DFT results

## AcNaO6Ti2 [#146]
rev-vdW-DF2 results
unit-cell volume (hexagonal axes): 358.8 Å³
number of atoms in the cell: 30

## Rh3Te2 [#72]
r²SCAN results
volume of the conventional unit cell (Z = 4): 366.4 Å³

## As2Ga5P3 [#119]
DFT-LDA results
volume of the conventional unit cell (20 atoms): 410.9 Å³

## BrCuSeZn [#59]
HSE06+D3 results
cell volume V (8 atoms): 175.0 Å³

## Al2AsSb [#38]
GGA-PBEsol results
volume of the conventional unit cell: 491.1 Å³
number of formula units Z: 6

## Au2BaPbTe4 [#23]
HSE results
volume of the unit cell: 570.5 Å³
number of atoms in the cell: 16
volume per atom: 35.66 Å³

## TlH3Cu2S2O10 [C2/m]
SevenNet-0 (machine-learned potential) results
volume of the conventional unit cell (36 atoms): 422.7 Å³

## lakargiite (CaO3Zr)
HSE results
conventional cell volume: 257.0 Å³
number of atoms in the cell: 20

## NiO4Se2Ta2 [#14]
r²SCAN+rVV10 results
unit-cell volume: 524.5 Å³
number of formula units Z: 4

## Ti2NbPt [Fm-3m]
GGA-PBEsol results
unit cell volume: 247.9 Å³
number of formula units Z: 4

## InY4AlN6 [P3m1]
GGA-PBEsol results
cell volume V (12 atoms): 193.4 Å³

## A15 Ta3Si [Pm-3n]
r²SCAN results
unit-cell volume (8 atoms): 132.5 Å³
volume per atom: 16.56 Å³

## O5Ta2 [#55]
MACE-MPA-0 (machine-learned potential) results
unit cell volume (14 atoms): 243.2 Å³

## Au2BaMg2 [#139]
SCAN results
unit cell volume (Z = 2): 246.2 Å³

## Cs2NaSbCl6 double perovskite [Fm-3m]
r²SCAN+rVV10 results
cell volume: 1216 Å³
number of formula units Z: 4
volume per atom: 30.41 Å³

## Ru3Sb [P63/mmc]
MS-B86bl results
volume of the unit cell (Z = 2): 119.9 Å³

## MgO4Se [#31]
r²SCAN+D3(BJ) results
unit cell volume (12 atoms): 138.5 Å³
volume per atom: 11.54 Å³

## BaYb2I6 [P-31m]
r²SCAN+rVV10 results
volume of the unit cell: 399.5 Å³
number of formula units Z: 1

## MgAgAs-type ErNiSb
r²SCAN+rVV10 results
volume of the unit cell: 243.1 Å³
number of formula units Z: 4

## CrIr [#187]
PET-OMat-S (machine-learned potential) results
unit cell volume: 26.22 Å³
number of atoms in the cell: 2
volume per atom: 13.11 Å³

## SrPdGa3 [Cmcm]
GGA-PBEsol results
conventional cell volume (20 atoms): 394.0 Å³
volume per atom: 19.70 Å³

## TiZrZn2 [P4/mmm]
GGA-PBEsol results
cell volume V: 65.31 Å³
number of atoms in the cell: 4

## Li2NbO6Sb [#148]
MACE-MPA-0+D3(BJ) (machine-learned potential) results
volume of the unit cell (hexagonal axes, 30 atoms): 321.6 Å³

## double perovskite Ca2InNbO6
r²SCAN results
volume of the unit cell: 249.8 Å³
number of atoms in the cell: 20

## CdPt4 [#166]
OFR2 results
unit cell volume (hexagonal axes): 235.6 Å³
number of atoms in the cell: 15

## AuIrS2 [#15]
r²SCAN results
unit-cell volume: 298.6 Å³
number of formula units Z: 4

## MnSb2 [#140]
GGA-PBE results
volume of the conventional unit cell: 253.8 Å³
number of atoms in the cell: 12
volume per atom: 21.15 Å³

## Au2SbSn [#166]
r²SCAN results
unit cell volume (hexagonal axes, 12 atoms): 276.9 Å³
volume per atom: 23.08 Å³

## InS2Sc [#160]
rev-vdW-DF2 results
unit cell volume (hexagonal axes): 268.4 Å³
number of formula units Z: 3

## SiGeN2O [Cc]
SevenNet-0 (machine-learned potential) results
unit cell volume: 264.0 Å³
number of formula units Z: 4

## Al7Cu3O12 [#162]
r²SCAN results
cell volume: 208.8 Å³
number of formula units Z: 1

## rock-salt ScS [Fm-3m]
GGA-PBE results
volume of the conventional unit cell: 142.0 Å³
number of atoms in the cell: 8